DFT results

When YbPSe₃ [R3̄] is calculated with r2SCAN+rVV10, the magnetic moment is 0.00 μB per atom.

We ran vdW-DF-cx on CuInSn₂O₆ [R3] (-1% uniaxial strain along [11-20]) (remark: doubtful: the average over energy may be far from the value at the Fermi level itself, and can even change the other way) and found that its density of states within about 0.2 eV of the Fermi level is 0.721 states/eV per atom.

When Sr₂InVO₆ [Fm3̄m] is calculated with DFT (r2SCAN), the shear modulus is 83.0 GPa, the Young's modulus is 214 GPa, the Poisson ratio is 0.29, the density is 5.75 g/cm³, the hydrostatic bulk modulus is 167 GPa and the universal anisotropy index is 0.07.

When BiNiSe [P2₁3] is calculated with DFT (r2SCAN), the rms displacement along one axis at 0 K (Bi) is 0.032 Å, the rms displacement along one axis at 0 K (Ni) is 0.044 Å and the rms displacement along one axis at 0 K (Se) is 0.040 Å.

We ran DFT (r2SCAN) on ZrAgZn17 [R3m] and found that its formation energy is -0.09 eV per atom.

We ran r2SCAN+rVV10 on the Nb₃Te (100)/LaN (100) interface and found that its shortest distance across is 1.97 Å and its interface dipole is 1.41 eV.

When a Hg vacancy (V_Hg) in HgCdS₂ [Pna2₁] (in the growth that favours it most) is calculated with r2SCAN+rVV10 with HSE06 band edges (remark: further charges may be stable), the formation energy with Fermi level at valence band top (charge +4) is 0.98 eV, the formation energy with Fermi level at valence band top (charge +3) is 0.95 eV, the formation energy with Fermi level at valence band top (charge +2) is 0.81 eV, the formation energy with Fermi level at valence band top (charge 0) is 2.05 eV and the formation energy with Fermi level at valence band top (charge -2) is 3.33 eV.

We ran DFT (r2SCAN) on HfZrCuSi4 [Cmcm] and found that its colour CIELAB (L*) is 78, its colour CIELAB (a*) is 1, its colour CIELAB (b*) is 1 and its colour CIELAB (C*) is 1.

When Y₃CoCu [C2/m] is calculated with DFT (r2SCAN), the resistivity times mean free path along worst axis is 54.2 ×10⁻¹⁶ Ω m².

We ran DFT (r2SCAN) on Rb2BaPu2O7 [I4/mmm] and found that its calculated least direct gap is 0.89 eV.

We ran r2SCAN with HSE06 band edges on a Sr-on-Y antisite (Sr_Y) in double perovskite Sr₂YSbO₆ and found that its zero phonon line (electron capture at charge 0) is 4.62 eV, its relaxation energy (electron capture at charge 0) is 1.41 eV, its mean phonon energy (electron capture at charge 0) is 55 meV, its lower bound on the Huang Rhys factor (electron capture at charge 0) is 25.7, its classical barrier to nonradiative capture (electron capture at charge 0) is 1.82 eV and its emission peak if radiative (electron capture at charge 0) is 3.21 eV.

We ran DFT (r2SCAN) on LaAuAs2 [P4/nmm] and found that its mean Bader basin volume (La) is 21.2 Å³, its mean Bader basin volume (Au) is 20.1 Å³ and its mean Bader basin volume (As) is 24.5 Å³.

We ran DFT (r2SCAN) on BaInO6I [P312] and found that its lowest optical phonon at the zone centre (negative if imaginary) is 94.41 cm⁻¹, its mean electronic relative permittivity is 3.198, its long-wavelength refractive index (mean over directions) is 1.788 and its birefringence (extraordinary less ordinary index) is -0.115.

When K₃Ce₃PaS₈ [R3̄m] is calculated with r2SCAN+rVV10, the energy above hull is 30 meV/atom, the cohesive energy is 5.23 eV/atom, the density is 3.84 g/cm³ and the formation energy with spin-orbit coupling is -2.080 eV/atom.

When CaMnSnO₄ [Imma] is calculated with r2SCAN+U and HSE06, the static dielectric constant is 10.1.

When mobile electrons in Li₆AsS₅I [Cc] is calculated with r2SCAN + spin-orbit coupling, the Seebeck coefficient at 900 K (doping 1e+18 per cm³) is -503 μV/K, the Seebeck coefficient at 900 K (doping 1e+19 per cm³) is -307 μV/K and the Seebeck coefficient at 900 K (doping 1e+20 per cm³) is -134 μV/K.

When hole-type charge carriers in Sr₂ZnHfS₅ [Cmc2₁] is calculated with HSE06 + spin-orbit coupling, the Seebeck coefficient at 900 K (doping 1e+18 per cm³) is 686 μV/K, the Seebeck coefficient at 900 K (doping 1e+19 per cm³) is 489 μV/K, the Seebeck coefficient at 900 K (doping 1e+20 per cm³) is 296 μV/K and the Seebeck coefficient at 900 K (doping 1e+21 per cm³) is 130 μV/K.

We ran DFT (r2SCAN) on La₂Mn₃Cu₉P₇ [P6̄] and found that its bulk modulus is 113 GPa.

When Zr₄Mo₃ [C2/m] is calculated with PET-OMat-S (machine-learned potential), the formation energy is 0.01 eV per atom.

We ran r2SCAN+rVV10 on KPdInCl₆ [P312] and found that its electron effective mass is 15.00 electron masses.

When KAgScTe₃ [P2₁/m] is calculated with r2SCAN+rVV10, the states at the Fermi level is 0.30 per eV per atom.

We ran DFT (r2SCAN) on CrCo2Ir [Cmcm] and found that its volume is 12.2 Å³ per atom.

When Ba₃Sb₂Te₆ [R3̄c] is calculated with DFT (r2SCAN), the magnetic moment is 0.00 μB per atom.

We ran DFT (r2SCAN) on a neutral native Pt interstitial (Ptᵢ) in PdPtGe [P6₃mc] (36-atom cell, from the pure elements) and found that its formation energy is 2.16 eV.